Simulation summary

crystal, theory, remark, result
antiperovskite K3OI (100) covered by orthorhombic Ta3N5 (110), r2SCAN+rVV10, -, separation work 2.06 J/m^2; shortest interatomic distance across the interface 1.95 Å; interface dipole potential step ΔV 3.99 eV
P63/mmc Zr2InN(0001) on I41/a SrWO4(101), r2SCAN+rVV10, this method failed a lab check: work of separation, separation work 1.94 J/m^2
tetragonal HfO2 (100) covered by cubic PbS (110), r2SCAN+rVV10, -, separation work 0.76 J/m^2; shortest interatomic distance across the interface 2.34 Å; interface dipole potential step ΔV 0.08 eV
CaTiO3 (001) with an Ir (111) overlayer, r2SCAN+rVV10, this method failed a lab check: a work of adhesion's change between two substrates, ideal work of separation (W_sep) 1.09 J/m^2; W_adh (upper limit 2 × metal surface energy) 1.09 J/m^2; Young–Dupré contact angle 129 °
orthorhombic Sb2Se3 (101) covered by cubic MnS (100), r2SCAN+rVV10, -, separation work 0.31 J/m^2; shortest interatomic distance across the interface 2.79 Å; interface dipole potential step ΔV 0.27 eV
P63/mmc Hf2S(0001) on Pnna BiTaO4(010), r2SCAN+rVV10, this method failed a lab check: work of separation, separation work 2.99 J/m^2
orthorhombic TiP2S6 (110) covered by orthorhombic Ag3PSe4 (110), r2SCAN+rVV10, -, separation work 0.195 J/m^2; shortest interatomic distance across the interface 2.51 Å; interface dipole potential step ΔV -0.153 eV
P63mc BeO(0001)A on Pnma LaCrO3(110), r2SCAN+rVV10, -, separation work 2.86 J/m^2; shortest interatomic distance across the interface 1.51 Å; interface dipole potential step ΔV -0.66 eV
Nb2O5 (111) with a Sb (0001) overlayer, r2SCAN+rVV10, this method failed a lab check: a work of adhesion's change between two substrates, ideal work of separation (W_sep) 0.30 J/m^2; W_adh (upper limit 2 × metal surface energy) 0.30 J/m^2; Young–Dupré contact angle 90 °
Fm-3m Ar(100) on I4/mmm Ca4As2O(001), r2SCAN+rVV10, -, separation work 0.142 J/m^2; shortest interatomic distance across the interface 3.67 Å; interface dipole potential step ΔV -0.309 eV
orthorhombic ThS2 (011) covered by cubic HfO2 (110), r2SCAN+rVV10, -, separation work 2.03 J/m^2; shortest interatomic distance across the interface 2.29 Å; interface dipole potential step ΔV -1.53 eV
P4/mmm Sr2Nb5O9(001) on P212121 KAs(001), r2SCAN+rVV10, this method failed a lab check: work of separation, separation work 0.730 J/m^2
orthorhombic PtO2 (110) covered by rhombohedral InGaZnO4 (11-20), r2SCAN+rVV10, -, separation work 1.42 J/m^2; shortest interatomic distance across the interface 1.93 Å; interface dipole potential step ΔV -1.68 eV
orthorhombic La2TiO5 (100) covered by anti-ThCr2Si2-type La2BiO2 (101), r2SCAN+rVV10, this method failed a lab check: work of separation, separation work 1.24 J/m^2
"Fm-3m Pt(110) on P63mc GaN(11-20), fit 2", r2SCAN+rVV10, this method failed a lab check: work of separation, separation work 2.62 J/m^2
GaN (11−20) with a CuAu (101) overlayer, r2SCAN+rVV10, this method failed its lab check, ideal work of separation (W_sep) 1.50 J/m^2; W_adh (upper limit 2 × metal surface energy) 1.50 J/m^2; Young–Dupré contact angle 86 °